Computed values

1. HfPt2Au(110) in P4/mmm, no. 123, 9.7 Å slab: r2SCAN E_vac − EF 4.79 eV
2. Ba6Sc2W3O18 in R-3m, no. 166, conduction electrons: r²SCAN+SOC peak thermoelectric power factor per relaxation time at 300 K 19 ×10¹⁰ W/(m K² s), peak thermoelectric power factor per relaxation time at 600 K 22 ×10¹⁰ W/(m K² s), peak thermoelectric power factor per relaxation time at 900 K 23 ×10¹⁰ W/(m K² s)
3. YAl6 in P4/nbm: r2SCAN reflectance trough wavelength 630 nm, reflectance at the dip minimum 63 %
4. TlMgIO6 in P312, no. 149: r2SCAN conduction-band effective mass parallel to the ab plane 0.26 mₑ, electron effective mass along [001] 0.22 mₑ
5. Rb2SiAs2 in Ibam, no. 72: r²SCAN+rVV10 shear modulus of elasticity 9 GPa, Young's modulus (Y) 25 GPa
6. VSb2F8 in C2/c: r²SCAN+U computed smallest direct gap 1.90 eV, computed band-gap energy (incl. SOC) 1.81 eV
7. R-3c Fe2O3(0001) on F-43m CdSe(111)A: r²SCAN+rVV10 work of separation 1.03 J/m^2, minimum interfacial distance 2.32 angstrom, potential step due to the interface dipole -0.37 eV
8. Zn3Se2S in Cc, no. 9, point defect v_{Zn}, Wyck. 4a, frac. coords. 0.02 0.42 0.01: r²SCAN with HSE06 band edges number of unpaired spins in charge state +2 0.00, number of unpaired spins in charge state -1 1, number of unpaired spins in charge state -2 0.00
9. Mg4CuIn(100) in C2/c, no. 15, 7.6 Å slab: GAM (remark: doubtful: it includes the strain energy of another functional's geometry) E_surf 1.09 J/m^2
10. 1L-α-In2Se3 (octahedral In down)/Os(10-10): r²SCAN+rVV10 (remark: the sheet didn't stay whole) unrelaxed separation energy per unit area 3.90 J/m^2, vertical distance between the monolayer and the surface 1.93 angstrom, contact work function 5.20 eV, VL shift on addition of the two-dimensional layer -0.850 eV
11. Zr5CdPb3 in P63/mcm, no. 193: r2SCAN bulk modulus 105 GPa
12. MoCoGaC in P-3m1, no. 164: PBEsol+DMFT largest paramagnetic-state d-shell local moment at long times 0.102 μB, largest instantaneous d-shell moment m_inst 1.742 μB, quasi-particle mass in units of the bare band mass 1.149
13. Sn3MnO in Pm-3m, no. 221: PBEsol density of electronic states g(E) within roughly 0.2 eV on either side of the Fermi level 0.483 states/eV per atom, near-EF spin polarization -25.88 %, maximum local spin moment 4.290 μB
14. Ca3Ge3V2O12 in Ia-3d: Boltzmann equation in r²SCAN average relative linewidth ⟨Γ/ω⟩ at 300 K from the r2SCAN phonon Boltzmann equation 1.80 %
15. TaRh3Al2 in P4/mmm, no. 123: r2SCAN E_f -0.97 eV atom⁻¹
16. TiHf2NbC4 in P2/m, no. 10, neutral point defect H_{i}, relative to the pure elements, supercell of 32 atoms: PBEsol defect formation energy 1.05 eV
17. Zn3CdS4 in Pm, no. 6: HSE06 average bond length from Cd to its 4 closest atoms 2.510 angstrom, average bond length from Zn to its 4 closest atoms 2.365 angstrom
18. orthorhombic AgInS2, point defect Mg_{In}, in the growth regime where the defect forms most readily: r²SCAN with HSE06 band edges defect formation energy at mid-gap 0.45 eV
19. Na2BaOTe in P4/mmm: r²SCAN+rVV10 shifted to the HSE06 gap computed blueshift of the absorption onset from the bandgap 0.61 eV, photon energy hν at the 10 per micron onset of direct absorption 3.91 eV, absorption coefficient at 589 nm from direct transitions 0.00 per μm, ideal solar cell efficiency η (thickness L = 0.5 μm, direct absorption) 2.6 %
20. Ti3InN in C2/m: r2SCAN titanium 3d density of states at the Fermi energy per eV per titanium atom 0.86, indium 5s density of states at the Fermi energy per eV per indium atom 0.024, indium 5p density of states at the Fermi energy per eV per indium atom 0.21, nitrogen 2p density of states at the Fermi energy per eV per nitrogen atom 0.051
21. Ba2Ca(BO3)2 in C2/m, no. 12: r2SCAN phonon frequency ω of the mode with the highest Raman intensity 79 1/cm, area fraction of the most intense Raman line in per cent 29, scattering efficiency per unit path length and solid angle of the strongest Raman peak 45 ×10⁻⁹ per cm per sr, differential Raman cross section per unit volume summed over all lines 150 ×10⁻⁹ per cm per sr, average electronic contribution to the dielectric constant 3.22
22. Rb2VO(P2O7) in P212121: r²SCAN+U effective mass of holes in the b direction 11 mₑ
23. Mg4RhPdGe2 in P-6m2, no. 187: r2SCAN real dielectric function ε1(633 nm) -0.62, imaginary part of the dielectric constant at a wavelength of 633 nm 20
24. K2MgMnBr6 in P21/c, no. 14: r²SCAN+U+rVV10 ⟨q_Bader⟩(K) 0.85 e, ⟨q_Bader⟩(Mg) 1.72 e, ⟨q_Bader⟩(Mn) 1.38 e, ⟨q_Bader⟩(Br) -0.80 e
25. GdCu2ScO2Se2 in P4mm, no. 99: r2SCAN electron band mass 1.30 mₑ
26. Zr2PdNiCu2In2 in P-4m2, no. 115: optPBE-vdW density of electronic states g(E) within roughly 0.2 eV on either side of the Fermi level 0.443 states/eV per atom
27. AgCd2GaSe4 in Cm, -1% biaxial strain in the (010) plane: HSE06 computed band-gap energy 0.70 eV; vs experiment: unstrained AgCd2GaSe4 (phase not stated): band gap 1.74 eV (77 K, approximate value)
28. V2GeC in P63/mmc, no. 194: r2SCAN bulk modulus 190 GPa; vs experiment: bulk modulus 165 GPa (MAX phase)
29. La6MgZn in I4/mmm, no. 139: r2SCAN (remark: metallic, and in good metals electrons carry most of the heat) bulk modulus divided by modulus of rigidity 1.60, speed of sound (longitudinal) 3.17 km/s, transverse wave speed cT 1.85 km/s, average sound speed v_avg 2.05 km/s, ΘD 189 K, κL,min 0.37 W m⁻¹ K⁻¹
30. CsVBr3 in P63/mmc: r²SCAN+U+rVV10 constant-volume specific heat capacity at 298 K 0.285 J/g·K
31. Pd5In2Sb in I4/mmm: r2SCAN computed band-gap energy 0.00 eV
32. TmN(210) in Fm-3m, no. 225, outermost layer TmN, subsurface TmN, from the bulk band edges: r2SCAN (remark: 4f levels left out) CBM depth below vacuum 2.99 eV